Computed values

When CaBiAsO6 [No. 149] (biaxial ε∥ = -0.5%, (11-20) plane) is calculated with r²SCAN, the lattice constant c is 5.001 angstrom, the ρ_calc is 5.953 g cm⁻³, the mean NN distance is 1.936 angstrom, the shortest Ca–neighbor distance in the first coordination shell is 2.387 angstrom, the maximum first-shell Ca–neighbour separation r_max is 2.396 angstrom and the strain along the (11-20) plane normal is 0.367 %.

We ran r²SCAN on niobium gallium carbide MAX phase (biaxial ε∥ = +2.4%, (10-10) plane) and found that its lattice constant c is 13.88 angstrom, its ρ_calc is 7.463 g cm⁻³, its mean NN distance is 2.350 angstrom, its shortest Nb–neighbor distance in the first coordination shell is 2.175 angstrom, its maximum first-shell Nb–neighbour separation r_max is 2.211 angstrom and its strain along the (10-10) plane normal is -1.728 %. Experiment gives unstrained Nb2GaC (P63/mmc) a = 3.13, c = 13.56 Å and a density of 7.73 g/cm³ (theoretical density from lattice parameters).